DFT results

C1 S2 in P4₂/mnm, no. 136, under 1 GPa by r2SCAN+rVV10 (remark: doubtful) → hole mass (harmonic mean over directions) 0.876 m_e
O7 Ta1 Y3 in Cmcm, no. 63 by DFT (PBEsol) → hole mass (harmonic mean over directions) 1.734 m_e